Calculated properties

| Formula | Space group | Case | Theory | Remark | First plasmon energy E<sub>p</sub> (best-conducting or mean polarisation) [eV] |
|---|---|---|---|---|---|
| YSbTe | P4/nmm | - | r²SCAN, for the best-conducting or the mean polarisation | - | 16.37 |
| BaPt<sub>2</sub>Al<sub>2</sub> | P4/nmm | - | r²SCAN+rVV10, for the best-conducting or the mean polarisation | above a zero of ε1 at 3.12 eV that is too damped to count | 12.26 |
| Mg<sub>2</sub>Ga | I4<sub>1</sub>/amd | - | r²SCAN, for the best-conducting or the mean polarisation | - | 12.71 |
| HfMo<sub>8</sub>Ga | R-3m | wavelength: 633, thickness: 10 | r²SCAN, for the best-conducting or the mean polarisation | - | 23.87 |
| Mg2ZnGa2 | P4/mbm | - | r²SCAN, for the best-conducting or the mean polarisation | above a zero of ε1 at 1.00 eV that is too damped to count | 13.05 |
| Zn<sub>7</sub>Sb<sub>2</sub> | R-3m | - | r²SCAN+rVV10, for the best-conducting or the mean polarisation | - | 13.37 |
| NaPtB | Cmce | - | r²SCAN, for the best-conducting or the mean polarisation | - | 7.14 |
| ThAl<sub>2</sub>C<sub>2</sub> | P-3m1 | wavelength: 633, thickness: 10 | r²SCAN, for the best-conducting or the mean polarisation | - | 1.77 |
| KNa<sub>2</sub>Li<sub>2</sub>Bi<sub>4</sub> | Cm | - | r²SCAN+rVV10, for the best-conducting or the mean polarisation | - | 12.30 |
| SrYS<sub>2</sub> | R-3m | wavelength: 633, thickness: 10 | PBEsol, for the best-conducting or the mean polarisation | - | 2.04 |
| Ca<sub>4</sub>In<sub>3</sub>Si | Im-3m | - | r²SCAN, for the best-conducting or the mean polarisation | - | 11.82 |
| CaNiAu<sub>2</sub> | Cmcm | - | r²SCAN, for the best-conducting or the mean polarisation | above a zero of ε1 at 4.18 eV that is too damped to count | 8.92 |
| BaGe6 | Cmcm | - | r²SCAN, for the best-conducting or the mean polarisation | above a zero of ε1 at 1.51 eV that is too damped to count | 12.96 |
| AuGa<sub>4</sub> | Ccce | - | r²SCAN, for the best-conducting or the mean polarisation | - | 13.40 |
| Ba<sub>2</sub>Po<sub>5</sub>Te | P4/mmm | - | r²SCAN, for the best-conducting or the mean polarisation | - | 2.97 |
| ThRh<sub>2</sub>Si<sub>2</sub> | I4/mmm | - | r²SCAN, for the best-conducting or the mean polarisation | - | 16.58 |